r2SCAN run on Eu₂AlSbO₇ (Imma) finished: average Eu Bader charge = 2.07 e, average Al Bader charge = 2.59 e, average Sb Bader charge = 3.08 e, average O Bader charge = -1.40 e